Calculations on monoclinic Ge2IrO6 [C2/c, No. 15] with DFT-r2SCAN yield a maximum local magnetic moment of 0.46 Bohr magnetons, a magnetic polarization J of 0.00 T and a magnetic energy difference ΔE = E_other − EFM (lowest-energy other order) of -1 meV per magnetic atom.
With DFT-r2SCAN, we obtain for tetragonal CaRu2O5 [P42/mnm, No. 136] a maximum local magnetic moment of 0.98 Bohr magnetons, a magnetic polarization J of 0.00 T and a magnetic energy difference ΔE = E_other − EFM (lowest-energy other order) of -101 meV per magnetic atom.
With r²SCAN+U, we obtain for orthorhombic GeV2O5 [Fddd, No. 70] a maximum local magnetic moment of 1.49 Bohr magnetons, a magnetic polarization J of 0.00 T and a magnetic energy difference ΔE = E_other − EFM (lowest-energy other order) of -73 meV per magnetic atom.
With DFT-r2SCAN, we obtain for monoclinic NiFe2AsTe2 [Pm, No. 6] a maximum local magnetic moment of 2.90 Bohr magnetons, a magnetic polarization J of 0.06 T, an absolute value of the spin polarization at EF of 17 % and a magnetic energy difference ΔE = E_other − EFM (lowest-energy other order) of -60 meV per magnetic atom.
Calculations on tetragonal Sc4PdPt2 [I4/mmm, No. 139] with DFT-r2SCAN yield a maximum local magnetic moment of 0.36 Bohr magnetons, a magnetic polarization J of 0.00 T, an absolute value of the spin polarization at EF of 0.00 % and a magnetic energy difference ΔE = E_other − EFM (lowest-energy other order) of -8 meV per magnetic atom.
Calculations on orthorhombic MnCo2B2 [Cmmm, No. 65] with DFT-r2SCAN (remark: the magnetic order is undecided) yield a maximum local magnetic moment of 3.75 Bohr magnetons, a magnetic polarization J of 1.53 T, an absolute value of the spin polarization at EF of 11 % and a magnetic energy difference ΔE = E_other − EFM (lowest-energy other order) of 2 meV per magnetic atom.
With DFT-r2SCAN, we obtain for monoclinic YMnFeO4 [C2/m, No. 12] a maximum local magnetic moment of 3.75 Bohr magnetons, a magnetic polarization J of 0.00 T and a magnetic energy difference ΔE = E_other − EFM (lowest-energy other order) of -198.6 meV per magnetic atom.
With r²SCAN+rVV10, we obtain for rhombohedral Ba2BiIrO6 [R-3, No. 148] a maximum local magnetic moment of 0.85 Bohr magnetons, a magnetic polarization J of 0.00 T and a magnetic energy difference ΔE = E_other − EFM (lowest-energy other order) of -3 meV per magnetic atom.
With DFT-r2SCAN, we obtain for tetragonal NiPd4Pt8Al [P4/mbm, No. 127] (remark: the magnetic order is undecided) a maximum local magnetic moment of 1.23 Bohr magnetons, a magnetic polarization J of 0.22 T and an absolute value of the spin polarization at EF of 25 %.
With DFT-r2SCAN, we obtain for tetragonal Sc2Co2In [P4/mbm, No. 127] (remark: the magnetic order is undecided) a maximum local magnetic moment of 1.45 Bohr magnetons, a magnetic polarization J of 0.25 T, an absolute value of the spin polarization at EF of 41 % and a magnetic energy difference ΔE = E_other − EFM (lowest-energy other order) of 4 meV per magnetic atom.
Calculations on tetragonal TiCu5AgBe3 [P4mm, No. 99] with DFT-r2SCAN (remark: the magnetic order is undecided) yield a maximum local magnetic moment of 0.61 Bohr magnetons, a magnetic polarization J of 0.08 T, an absolute value of the spin polarization at EF of 4 % and a magnetic energy difference ΔE = E_other − EFM (lowest-energy other order) of 1 meV per magnetic atom.
With r²SCAN+rVV10, we obtain for orthorhombic RuV2O7 [Pnna, No. 52] a maximum local magnetic moment of 0.98 Bohr magnetons, a magnetic polarization J of 0.00 T, an absolute value of the spin polarization at EF of 0.00 % and a magnetic energy difference ΔE = E_other − EFM (lowest-energy other order) of -46 meV per magnetic atom.